r2SCAN+D3(BJ)-ATM run on monoclinic Zr2TiS3H3I3 (space group Cm, no. 8) finished: directional harmonic mean hole mass ⟨1/m_h*⟩⁻¹ = 1.140 m₀
DFT (r2SCAN) run on RbNaCu2Se2 (space group P-3m1) finished: directional harmonic mean hole mass ⟨1/m_h*⟩⁻¹ = 0.200 m₀
rev-vdW-DF2 run on tetragonal Au2Bi2ZrO4Se2 (space group I4/mmm, no. 139) finished: directional harmonic mean hole mass ⟨1/m_h*⟩⁻¹ = 0.523 m₀
HLE17 run on tetragonal CSe2 (space group P42/mnm, no. 136), pressurized to 3 GPa (remark: doubtful) finished: directional harmonic mean hole mass ⟨1/m_h*⟩⁻¹ = 0.678 m₀